Simulation summary

| Formula | Symmetry | Case | Method | Remark | Result |
|---|---|---|---|---|---|
| Cu2HgGeSeS3 | Cm, monoclinic | Mg-on-Cu substitution (Mg_Cu), in the growth that favours it most | r2SCAN with HSE06 band edges | further charges may be stable | formation energy with Fermi level at valence band top (charge +1) -0.07 eV; formation energy with Fermi level at valence band top (charge 0) 0.87 eV |
| CaSi(BO3)2 | R-3, rhombohedral | Al-on-Si substitution (Al_Si), in the growth that favours it most | r2SCAN with HSE06 band edges | - | formation energy with Fermi level at valence band top (charge 0) 1.00 eV; formation energy with Fermi level at valence band top (charge -1) 2.76 eV |
| In2Te2Se | Cc, monoclinic | Mg-on-In substitution (Mg_In), site 4a at 0 0.09 0, in the growth that favours it most | r2SCAN+rVV10 with HSE06 band edges | - | formation energy with Fermi level at valence band top (charge +1) 1.94 eV; formation energy with Fermi level at valence band top (charge 0) 1.62 eV; formation energy with Fermi level at valence band top (charge -1) 1.67 eV |
| defect chalcopyrite ZnGa2Te4 | I-4, tetragonal | Cr-on-Zn substitution (Cr_Zn), in the growth that favours it most | r2SCAN+rVV10 with HSE06 band edges | further charges may be stable | formation energy with Fermi level at valence band top (charge +3) 1.35 eV; formation energy with Fermi level at valence band top (charge +2) 0.66 eV; formation energy with Fermi level at valence band top (charge +1) 0.53 eV; formation energy with Fermi level at valence band top (charge 0) 0.86 eV; formation energy with Fermi level at valence band top (charge -1) 1.84 eV; formation energy with Fermi level at valence band top (charge -2) 4.23 eV |
| Ag6SiO4(SeO4) | I41/amd | interstitial O, in equilibrium with the phases into which the crystal would decompose | r2SCAN with HSE06 band edges | - | formation energy with Fermi level at valence band top (charge -2) 4.07 eV |
| epsilon-In2S3 | - | Tm-on-In substitution (Tm_In), in the growth that favours it most | r2SCAN with HSE06 band edges | - | formation energy with Fermi level at valence band top (charge +3) -0.11 eV; formation energy with Fermi level at valence band top (charge 0) 0.31 eV |
| CaAlTaO5 | C2/c | Ti on Ta's site, in the growth that favours it most | r2SCAN with HSE06 band edges | - | formation energy with Fermi level at valence band top (charge 0) 1.97 eV; formation energy with Fermi level at valence band top (charge -1) 3.09 eV; formation energy with Fermi level at valence band top (charge -2) 8.29 eV |
| AgCuAl2S4 | I-42m, tetragonal | Mn-on-Cu substitution (Mn_Cu), in the growth that favours it most | r2SCAN with HSE06 band edges | - | formation energy with Fermi level at valence band top (charge 0) 1.65 eV; formation energy with Fermi level at valence band top (charge -1) 4.27 eV; formation energy with Fermi level at valence band top (charge -2) 7.10 eV; formation energy with Fermi level at valence band top (charge -3) 10.28 eV |
| chalcopyrite AgInSe2 | I-42d, tetragonal | Sn-on-In substitution (Sn_In), in the growth that favours it most | r2SCAN+rVV10 with HSE06 band edges | further charges may be stable | formation energy with Fermi level at valence band top (charge +1) -0.29 eV; formation energy with Fermi level at valence band top (charge 0) 0.63 eV; formation energy with Fermi level at valence band top (charge -1) 2.08 eV |
| Bi3(TeO6)(BO3) | P6_3, hexagonal | Bi vacancy (V_Bi), in the growth that favours it most | r2SCAN with HSE06 band edges | further charges may be stable | formation energy with Fermi level at valence band top (charge +1) 5.09 eV; formation energy with Fermi level at valence band top (charge 0) 5.92 eV; formation energy with Fermi level at valence band top (charge -1) 6.99 eV; formation energy with Fermi level at valence band top (charge -2) 7.23 eV; formation energy with Fermi level at valence band top (charge -3) 8.60 eV |
| CdGaAsS | R3m, rhombohedral | Li-on-Cd substitution (Li_Cd), in the growth that favours it most | r2SCAN with HSE06 band edges | further charges may be stable | formation energy with Fermi level at valence band top (charge 0) 0.95 eV; formation energy with Fermi level at valence band top (charge -1) 1.17 eV |
| anorthite (CaAl2Si2O8) | P-1 | Nd on Ca's site, site 2i at 0.19 0.08 0.08, in the growth that favours it most | r2SCAN with HSE06 band edges | further charges may be stable | formation energy with Fermi level at valence band top (charge +1) -4.07 eV; formation energy with Fermi level at valence band top (charge -1) 8.52 eV |